Calculated properties

Rh6FeMn (P4/mmm)
functional: r2SCAN + spin-orbit coupling
μ₀M_spin: 0.08 T

ReCr2O6 (P42/mnm)
functional: r2SCAN + spin-orbit coupling
μ₀M_spin: 0.88 T

NaFeF6 (P42nm)
functional: r2SCAN + spin-orbit coupling
μ₀M_spin: 0.30 T

TiVIrAl (F-43m)
functional: r2SCAN + spin-orbit coupling
μ₀M_spin: 0.60 T